Calculated properties

RPA, on RPBE's structures predicts that the (0001) surface of Hf5Ga2C3 (R-3m) (sites: 1) has a H adsorption energy (RPA) of -1.35 eV.